Computed values

Q: What does r²SCAN+rVV10 give for Bi2S2AtI [Pmm2, #25]?
A: The volume of the unit cell (6 atoms) is 215.9 Å³ and the volume per atom is 35.99 Å³.